DFT results

formula	space group	method	incompressibility [GPa]
tetragonal barium platinum zinc germanide BaPtZn2Ge	I4mm	r²SCAN	74